Q: What does GGA-PBEsol give for hexagonal MoGe<sub>2</sub> (molybdenum digermanide) in P6<sub>2</sub>22?
A: The unit-cell volume (9 atoms) is 133.5 Å³.

Task: estimate the r²SCAN result for orthorhombic Ti<sub>2</sub>PdAgGa<sub>4</sub> in Amm2.
Answer: volume of the unit cell 258.5 Å³ and number of atoms in the cell 16

Q: What does r2SCAN+rVV10 give for triclinic TlMg<sub>2</sub>Br<sub>6</sub> in P-1?
A: The cell volume (18 atoms) is 517.0 Å³.

Q: What does SevenNet-l3i5 (machine-learned potential) give for orthorhombic Ca<sub>4</sub>FeTaO<sub>8</sub> in Cmmm?
A: The volume of the conventional unit cell is 373.1 Å³, the number of formula units Z is 2 and the volume per atom is 13.33 Å³.